First-principles data

Zr₃TiNb₃N₈ (R3̄m) | r²SCAN | spectral position of the reflectivity minimum 460 nm | dip reflectance 23 %
MoN₂F₄ (P1̄) | r2SCAN+U+rVV10 | largest phonon frequency in the Brillouin zone 2414 cm-1
LaInGeS₄ (P2₁) | r²SCAN | index of refraction for b-polarized light 2.467 | refractive index with the optical electric field at polar angle 57° from the z-axis and azimuthal angle 0° from the x-axis 2.501 | refractive index with the optical electric field at polar angle 33° from the z-axis and azimuthal angle 180° from the x-axis 2.661
AgBiCr₄O₁₄ (I4) | r2SCAN+SOC (remark: The holes are so heavy that they may hop rather than move in bands, which the calculation assumes) | intrinsic Seebeck coefficient along the a axis at 900 K -922 μV/K | intrinsic c-axis thermopower at 900 K -585 μV/K
InBiO2 (P63/mmc) | LDA | lowest zone-centre optic mode frequency (negative when imaginary) 33.05 cm-1
MnGe (P213), +3% uniaxial strain along [001], other dimensions held | MACE-MPA-0 (machine-learned potential) | energy relative to the unstrained structure 7.955 meV per atom | uniaxial normal stress (compression negative) 6.036 GPa
Li₃Pd₂H₇ (I4/mmm) | r²SCAN | density 4.02 g cm⁻³ | decomposition energy ΔEd (compound minus competing phases) 41 meV per atom | atomization energy per atom 2.74 eV per atom | N(EF) 0.10 per eV per atom
NbTaW2Si2 (Fmm2) | PET-OMat-S (machine-learned potential) (remark: without LO-TO splitting) | highest phonon wavenumber at q = 0 (without LO–TO splitting) 449 cm-1
Ga₃AlP₃Sb (P3m1), substitutional Zn on the Al site (ZnAl) (next to 3 P and 1 Sb), 1 in every 6 substituted | r2SCAN+rVV10 (remark: doubtful) | net spin magnetization integrated over the cell 0.250 μ_B | largest local magnetic moment (spin contribution) 0.034 μ_B
Na₂ZrAs₂ (P3̄m1) | GGA-PBEsol | electronic density of states near the Fermi level (within about 0.2 eV) 0.146 states/eV per atom
RuAl(110)/HfSiO₄(100) | r2SCAN+rVV10 (remark: this method failed its lab check) | ideal work of separation 1.00 J/m2 | adhesion energy Wad (capped at twice the metal's surface energy) 1.00 J/m2 | contact angle θ 129 deg
Ga₄Al₄TeSe₃S₄ (P3m1) | rev-vdW-DF2 | effective mass of electrons 0.50 m₀
V₄InGeC₂ (P6̄m2) | r²SCAN | ΔEf -0.49 eV per atom
SnSiF₆ (Fm3̄m) | r²SCAN | rate of change of the band gap with pressure -57.4 meV/GPa | computed band-gap deformation potential dE_g/d ln V 3.49 eV | computed volume deformation potential of the minimum direct band gap 3.07 eV | bulk modulus (K) 60.9 GPa
La₂ScAlO₆ (P2₁/c), substitutional Mg on the La site (MgLa), at the chemical potential limit most favorable to the defect | r2SCAN with HSE06 band edges | ΔEf(q = +1) with the Fermi energy at the VBM 2.07 eV | ΔEf(q = 0) with the Fermi energy at the VBM 2.81 eV | ΔEf(q = -1) with the Fermi energy at the VBM 3.64 eV
In₃Al₃PAs₅ (P3m1) | revTPSS (remark: doubtful: it includes the strain energy of another functional's geometry) | ΔEf -0.29 eV per atom
Ca₅GeSb₂ (Pnma) | r2SCAN+rVV10 shifted to the HSE06 gap | n (E ∥ a, λ = 589 nm) 4.10 | RI at 589 nm (along b) 4.11 | refractive index at 589 nm for light polarized along c 4.44
MnP4O11 (P-1) | r2SCAN+U | spacing between the uppermost valence band and the next one of like spin 0.00 eV | depth of the opposite-spin valence-band top below the VBM 0.10 eV
AgNiPd2O6 (C2/m) | r2SCAN+U | elastic constant C46 -1.3 GPa
Na₂GeTeO₆ (P3̄1c) | r²SCAN | mean atoms-in-molecules (AIM) basin volume for Na 8.2 Å3 | mean atoms-in-molecules (AIM) basin volume for Ge 6.1 Å3 | mean atoms-in-molecules (AIM) basin volume for Te 8.8 Å3 | mean atoms-in-molecules (AIM) basin volume for O 14.7 Å3
Si₂TeS (Cc), temperature: 900, bands: hse06, carriers: holes, doping: 19 | phonons at Γ and the response to a field (r2SCAN+rVV10) | zero-frequency dielectric constant ε(0) given to AMSET 10.7 | effective PO phonon energy ħω_PO 16 meV
AgCuAl₂Se₄ (I4̄2m) | r²SCAN | elastic constant C11 86.6 GPa | elastic constant C12 59.5 GPa | elastic constant C13 54.7 GPa | elastic constant C33 86.1 GPa | elastic constant C44 29.1 GPa | elastic constant C66 36.4 GPa
C₂H₅KN₃O₄PS (P1̄) | r2SCAN+rVV10 | formation energy relative to the convex hull 83 meV per atom | atomization energy per atom 4.52 eV per atom | density 1.95 g cm⁻³
Li₂CaIrCl₈ (P1̄) | r2SCAN+rVV10 | Néel temperature 14 K | mean-field critical temperature 33 K | paramagnetic Curie–Weiss temperature -20 K | width of the magnon spectrum 20 meV | fastest spin-wave speed 13 km s⁻¹ | min. magnon speed 1.1 km s⁻¹